compound  symmetry  system  experiment  functional  remark  result
SrZn2AlSi  Imm2  on the lattice of CaZn2AlSi  -  PBEsol  -  average DOS within approximately ±0.2 eV of the Fermi level 0.196 states/eV per atom; free-carrier plasma energy averaged over all directions 4.415 eV; ⟨ρλ⟩ (orientational average) 22.00 10⁻¹⁶ Ω m²
Hf2FeIn  P4/mmm  -  -  HSE06  -  average DOS within approximately ±0.2 eV of the Fermi level 0.343 states/eV per atom; near-EF spin polarization 25.11 %; largest on-site spin moment 1.979 μB
SrCaCd2  Fm-3m  -  -  r2SCAN+SOC  -  average DOS within approximately ±0.2 eV of the Fermi level 0.659 states/eV per atom; average Fermi velocity 6.502 10⁵ m/s
Sc2ZnAl  P4/mmm  +3% biaxial strain parallel to (110), zero out-of-plane strain  -  HSEsol  -  average DOS within approximately ±0.2 eV of the Fermi level 0.436 states/eV per atom; average Fermi velocity 4.597 10⁵ m/s; total energy per atom referenced to zero strain 21.32 meV per atom; mean in-plane stress (negative in compression) 5.658 GPa
Ni4TeS3  Pm  -  -  OFR2  -  average DOS within approximately ±0.2 eV of the Fermi level 0.732 states/eV per atom
Nb3TaRu4  P4/mmm  -  -  LDA  -  average DOS within approximately ±0.2 eV of the Fermi level 0.900 states/eV per atom
LiCaRuGa3  R3m  -0.75% (0001) biaxial strain  -  LDA  -  average DOS within approximately ±0.2 eV of the Fermi level 0.616 states/eV per atom
RuCuGa2  Fm-3m  -  -  PBEsol  -  average DOS within approximately ±0.2 eV of the Fermi level 0.475 states/eV per atom; average Fermi velocity 6.319 10⁵ m/s; shear modulus (VRH average) 25.50 GPa; E_Hill 72.97 GPa; single-crystal elastic constant C11 178.3 GPa; single-crystal elastic constant C12 175.1 GPa
VPtS4  C2/m  sheet, 1 layer  -  PBEsol  -  average DOS within approximately ±0.2 eV of the Fermi level 0.269 states/eV per atom; near-EF spin polarization 75.70 %; largest on-site spin moment 1.192 μB
Y2Mn3CoSi4  P-4m2  -  -  PBEsol  -  average DOS within approximately ±0.2 eV of the Fermi level 0.692 states/eV per atom; near-EF spin polarization -41.45 %; largest on-site spin moment 2.035 μB
Hf2Zr2C3O  R-3m  at 15 GPa  -  PBEsol  -  average DOS within approximately ±0.2 eV of the Fermi level 0.281 states/eV per atom
PdCo3GeSi3  R3  at 10 GPa  -  MS-B86bl  -  average DOS within approximately ±0.2 eV of the Fermi level 0.416 states/eV per atom
LaYS2  R3m  -  -  AM05  -  average DOS within approximately ±0.2 eV of the Fermi level 0.275 states/eV per atom; average Fermi velocity 4.110 10⁵ m/s
SrMn2Sb2  P-3m1  +2% (0001) biaxial strain  -  AM05  not the ground state  average DOS within approximately ±0.2 eV of the Fermi level 1.328 states/eV per atom; near-EF spin polarization -52.97 %; largest on-site spin moment 3.420 μB
Sc2TeSe  P-6m2  uniaxial [0001] strain of +3%  -  rSCAN  -  average DOS within approximately ±0.2 eV of the Fermi level 0.710 states/eV per atom; average Fermi velocity 3.052 10⁵ m/s; total energy per atom referenced to zero strain 5.497 meV per atom; applied uniaxial stress (σ > 0 for tension) 2.474 GPa
In5N3As2  R-3m  -  -  HISS  -  average DOS within approximately ±0.2 eV of the Fermi level 0.198 states/eV per atom
La3GeS2  P-3m1  -  -  HSE06  -  average DOS within approximately ±0.2 eV of the Fermi level 0.329 states/eV per atom
Ba3Zn4Ge2  C2/m  (110) surface, 12.4 Å film  -  r2SCAN  -  average DOS within approximately ±0.2 eV of the Fermi level 0.588 states/eV per atom
FeCo3Pt  P21/m  pressure: 8 GPa  -  HSE06  -  average DOS within approximately ±0.2 eV of the Fermi level 0.260 states/eV per atom; near-EF spin polarization -31.73 %; largest on-site spin moment 3.382 μB
BaMg  P4/mmm  -  -  AM05  -  average DOS within approximately ±0.2 eV of the Fermi level 0.859 states/eV per atom; average Fermi velocity 4.954 10⁵ m/s
Au  Fm-3m  uniaxial [110] strain of +2%  unstrained Au (Fm-3m): plasma energy = 8.6 eV (Drude model)  AM05  -  average DOS within approximately ±0.2 eV of the Fermi level 0.283 states/eV per atom; average Fermi velocity 13.41 10⁵ m/s; free-carrier plasma energy averaged over all directions 8.956 eV; ⟨ρλ⟩ (orientational average) 8.351 10⁻¹⁶ Ω m²; applied uniaxial stress (σ > 0 for tension) 1.554 GPa
MgGa2  P63/mmc  (0001) surface, 10.2 Å thick  -  r2SCAN+SOC  -  average DOS within approximately ±0.2 eV of the Fermi level 0.320 states/eV per atom
RuAuSn4  P4/mmm  -  -  r2SCAN  -  average DOS within approximately ±0.2 eV of the Fermi level 0.386 states/eV per atom; free-carrier plasma energy averaged over all directions 4.491 eV; intraband plasma frequency ωp (E ∥ ab) 4.708 eV; bare c-axis plasma frequency ωp,c 4.022 eV; ⟨ρλ⟩ (orientational average) 19.00 10⁻¹⁶ Ω m²; bulk resistivity × MFP, basal plane 17.83 10⁻¹⁶ Ω m²
SrRhGe3  I4mm  pressure: 7.5 GPa  -  HSE06  -  average DOS within approximately ±0.2 eV of the Fermi level 0.264 states/eV per atom